{"formula": "NaS4SbSr2", "sg": "Cm, No. 8", "xc": "r2SCAN+rVV10", "shear modulus [GPa]": 21, "Young's modulus [GPa]": 54}
{"formula": "Mg4Se5Zn", "sg": "R3m, No. 160", "case": "selenium antisite on the zinc site (Se_Zn)", "xc": "r2SCAN+rVV10 with HSE06 band edges", "transition level above valence band (-1/-2) [eV]": 2.44, "transition level below conduction band (-1/-2) [eV]": 0.61}
{"formula": "CuMn3O8", "sg": "R-3m, No. 166", "xc": "r2SCAN+U+rVV10", "permittivity at 633 nm (ε1)": 5.9, "permittivity at 633 nm (ε2)": 4.2}
{"formula": "Li2O3Ta", "sg": "Immm, No. 71", "xc": "r2SCAN+rVV10", "shear modulus [GPa]": 110, "Young's modulus [GPa]": 269}